Calculated properties

When Na$_{3}$Cd$_{5}$ intermetallic (I$\bar{4}$m2) is calculated with r2SCAN+rVV10, the ω$_{p}$,mid/ω$_{p}$,max (principal values) is 1, the total solar absorptance of a smooth, flat surface is 21 %, the luminous transmittance in daylight (10 nm film) is 24 %, the LSPR quality factor −ε′/ε″ (λ = 633 nm) is 1.51, the reflectance at 633 nm is 81 % and the reflectance difference between polarizations at 633 nm is 2 points.